formula & space group & theory & result \\
\hline
AuAl8 & I4/mmm & MACE-MPA-0 (machine-learned potential) & cell volume 296.0 Å³; number of atoms in the cell 18 \\
CdIn4P4S & R3m & DFT-r2SCAN & unit cell volume (hexagonal axes, 30 atoms) 771.6 Å³ \\